Simulation summary

r2SCAN+U predicts that CaCr(CO3)2 (P-1) has a computed band gap of 2.03 eV. HSE06 gives the (10-10) surface of AgCuNiSn (R-3m) (6.3 Å film) a computed band gap of 0.00 eV. HSE06 predicts that the (110) surface of Sr3CaZn2 (P4mm) (8.1 Å film) has a computed band gap of 0.00 eV. HSE06 gives RbTlGeI4 (I4mm) a computed band gap of 1.17 eV.